| Formula | Symmetry | Functional | Result |
|---|---|---|---|
| rhombohedral MgSc6SiO12 | R-3, no. 148 | r²SCAN | cell volume (hexagonal axes) 666.0 Å³; number of atoms in the cell 60 |
| rhombohedral potassium hexafluorophosphate | R-3, no. 148 | PBEsol | cell volume (hexagonal axes) 327.0 Å³; number of formula units Z 3 |